Calculated properties

Y3NiGe3 [C2/m, No. 12]
functional: r2SCAN meta-GGA
absorptive part of the interband relative permittivity at 3 eV: 13
absorptive part of the interband relative permittivity at 5 eV: 10

Hf3PdN [Cmcm]
functional: r2SCAN meta-GGA
absorptive part of the interband relative permittivity at 3 eV: 8.7
absorptive part of the interband relative permittivity at 5 eV: 8.7

Y3HfGa12 [P4/mmm, No. 123]
functional: r2SCAN meta-GGA
absorptive part of the interband relative permittivity at 3 eV: 15
absorptive part of the interband relative permittivity at 5 eV: 7.2

Mg7Ga3 [C2/m, No. 12]
functional: r2SCAN meta-GGA
absorptive part of the interband relative permittivity at 3 eV: 8.5
absorptive part of the interband relative permittivity at 5 eV: 1.5

BaAg2Au9 [R-3m]
functional: r2SCAN meta-GGA
absorptive part of the interband relative permittivity at 3 eV: 8.4
absorptive part of the interband relative permittivity at 5 eV: 4.6

Pt5Al2Ge [Pbam, No. 55]
functional: r2SCAN meta-GGA
absorptive part of the interband relative permittivity at 0.5 eV: 49
absorptive part of the interband relative permittivity at 0.75 eV: 37
absorptive part of the interband relative permittivity at 1 eV: 29
absorptive part of the interband relative permittivity at 1.25 eV: 31
absorptive part of the interband relative permittivity at 1.5 eV: 30
absorptive part of the interband relative permittivity at 2 eV: 21

Ca2MgPt3Al4 [P-4m2, No. 115]
functional: r2SCAN meta-GGA
absorptive part of the interband relative permittivity at 0.5 eV: 94
absorptive part of the interband relative permittivity at 0.75 eV: 47
absorptive part of the interband relative permittivity at 1 eV: 38
absorptive part of the interband relative permittivity at 1.25 eV: 31
absorptive part of the interband relative permittivity at 1.5 eV: 21
absorptive part of the interband relative permittivity at 2 eV: 11

TaNbGaC [P-3m1, No. 164]
functional: r2SCAN meta-GGA
absorptive part of the interband relative permittivity at 0.5 eV: 29
absorptive part of the interband relative permittivity at 0.75 eV: 26
absorptive part of the interband relative permittivity at 1 eV: 23
absorptive part of the interband relative permittivity at 1.25 eV: 22
absorptive part of the interband relative permittivity at 1.5 eV: 21
absorptive part of the interband relative permittivity at 2 eV: 16

Hf2TaNbGe2 [Immm, No. 71]
functional: r2SCAN meta-GGA
absorptive part of the interband relative permittivity at 3 eV: 15
absorptive part of the interband relative permittivity at 5 eV: 10

Ti3Se2S4 [P3m1, No. 156]
functional: r²SCAN+rVV10
absorptive part of the interband relative permittivity at 3 eV: 5.9
absorptive part of the interband relative permittivity at 5 eV: 9.6

SrSc4Al5 [P4/mmm]
functional: r2SCAN meta-GGA
absorptive part of the interband relative permittivity at 0.5 eV: 30
absorptive part of the interband relative permittivity at 0.75 eV: 24
absorptive part of the interband relative permittivity at 1 eV: 27
absorptive part of the interband relative permittivity at 1.25 eV: 26
absorptive part of the interband relative permittivity at 1.5 eV: 35
absorptive part of the interband relative permittivity at 2 eV: 25

La6Rh2IrPt [R3]
functional: r2SCAN meta-GGA
absorptive part of the interband relative permittivity at 0.5 eV: 49
absorptive part of the interband relative permittivity at 0.75 eV: 37
absorptive part of the interband relative permittivity at 1 eV: 33
absorptive part of the interband relative permittivity at 1.25 eV: 29
absorptive part of the interband relative permittivity at 1.5 eV: 22
absorptive part of the interband relative permittivity at 2 eV: 14

BaMo3Se3 [P63/m, No. 176]
functional: r2SCAN meta-GGA
absorptive part of the interband relative permittivity at 0.5 eV: 9.6
absorptive part of the interband relative permittivity at 0.75 eV: 4.1
absorptive part of the interband relative permittivity at 1 eV: 3.2
absorptive part of the interband relative permittivity at 1.25 eV: 1.8
absorptive part of the interband relative permittivity at 1.5 eV: 2.3
absorptive part of the interband relative permittivity at 2 eV: 4.6

La2RhSi3 [P6/mmm, No. 191]
functional: r2SCAN meta-GGA
absorptive part of the interband relative permittivity at 3 eV: 13
absorptive part of the interband relative permittivity at 5 eV: 10

Ba2Cu3Ge5 [Ibam]
functional: r2SCAN meta-GGA
absorptive part of the interband relative permittivity at 3 eV: 13
absorptive part of the interband relative permittivity at 5 eV: 7.5

BaNiRhSb2 [I-4m2, No. 119]
functional: r2SCAN meta-GGA
absorptive part of the interband relative permittivity at 0.5 eV: 28
absorptive part of the interband relative permittivity at 0.75 eV: 21
absorptive part of the interband relative permittivity at 1 eV: 24
absorptive part of the interband relative permittivity at 1.25 eV: 22
absorptive part of the interband relative permittivity at 1.5 eV: 12
absorptive part of the interband relative permittivity at 2 eV: 9.5

Sr3CrV2O9 [P-3m1, No. 164]
functional: r²SCAN+U
absorptive part of the interband relative permittivity at 0.5 eV: 3.7
absorptive part of the interband relative permittivity at 0.75 eV: 3.0
absorptive part of the interband relative permittivity at 1 eV: 0.81
absorptive part of the interband relative permittivity at 1.25 eV: 0.21
absorptive part of the interband relative permittivity at 1.5 eV: 0.01
absorptive part of the interband relative permittivity at 2 eV: 0.11

Ba2MgAu3Ga4 [P-4m2, No. 115]
functional: r2SCAN meta-GGA
absorptive part of the interband relative permittivity at 0.5 eV: 64
absorptive part of the interband relative permittivity at 0.75 eV: 32
absorptive part of the interband relative permittivity at 1 eV: 24
absorptive part of the interband relative permittivity at 1.25 eV: 21
absorptive part of the interband relative permittivity at 1.5 eV: 21
absorptive part of the interband relative permittivity at 2 eV: 16

Y5Pt6 [Cmmm, No. 65]
functional: r2SCAN meta-GGA
absorptive part of the interband relative permittivity at 3 eV: 16
absorptive part of the interband relative permittivity at 5 eV: 7.1

FeCuZn4 [Cmmm, No. 65]
functional: r2SCAN meta-GGA
absorptive part of the interband relative permittivity at 3 eV: 17
absorptive part of the interband relative permittivity at 5 eV: 7.6

tin ditelluride [P21/m, No. 11]
functional: r²SCAN+rVV10
absorptive part of the interband relative permittivity at 3 eV: 13
absorptive part of the interband relative permittivity at 5 eV: 7.0

Hf4PN3 [P63/mmc]
functional: r2SCAN meta-GGA
absorptive part of the interband relative permittivity at 0.5 eV: 74
absorptive part of the interband relative permittivity at 0.75 eV: 68
absorptive part of the interband relative permittivity at 1 eV: 68
absorptive part of the interband relative permittivity at 1.25 eV: 49
absorptive part of the interband relative permittivity at 1.5 eV: 38
absorptive part of the interband relative permittivity at 2 eV: 30

Hf2CoCuSn2 [P3m1, No. 156]
functional: r2SCAN meta-GGA
absorptive part of the interband relative permittivity at 3 eV: 16
absorptive part of the interband relative permittivity at 5 eV: 11

SrMgAg2Ge [Imm2, No. 44]
functional: r2SCAN meta-GGA
absorptive part of the interband relative permittivity at 3 eV: 9.6
absorptive part of the interband relative permittivity at 5 eV: 4.7